Calculated properties

| Compound | Symmetry | Method | Result |
|---|---|---|---|
| Al2GaPtSr2 | P-6m2 | GGA-PBEsol | cell volume V 149.8 Å³; number of atoms in the cell 6 |
| Ga3Nd2Zn2 | Cmcm | r²SCAN | cell volume V (Z = 4) 589.7 Å³ |
| AsEr | Fm-3m | MACE-MPA-0 (machine-learned potential) | cell volume V 192.4 Å³; number of formula units Z 4; volume per atom 24.05 Å³ |
| rock-salt ClK | Fm-3m | r²SCAN | cell volume V (Z = 4) 249.0 Å³ |
| ZnCdGe2P4 | I-4 | GGA-PBEsol | cell volume V 335.4 Å³; number of formula units Z 2 |
| DyAsTe | Pnma | r²SCAN | cell volume V 302.5 Å³; number of formula units Z 4; volume per atom 25.21 Å³ |
| NbW2 | I4/mmm | DFT-LDA | cell volume V 95.03 Å³; number of formula units Z 2 |
| BaLa4PtSi4 | Cmcm | r²SCAN | cell volume V 1094 Å³; number of formula units Z 4; volume per atom 27.36 Å³ |
| Hf3S4SeTe | Cm | r²SCAN+D3(BJ) | cell volume V (Z = 2) 443.2 Å³ |
| Na2MnCl4 | Pbam | CHGNet 0.3.0 (machine-learned potential) | cell volume V (14 atoms) 324.1 Å³; volume per atom 23.15 Å³ |
| AgCuGa2S2Te2 | C2 | HISS | cell volume V (Z = 2) 387.1 Å³ |
| BaMnS6Si2 | C2/c | r²SCAN | cell volume V 907.6 Å³; number of atoms in the cell 40; volume per atom 22.69 Å³ |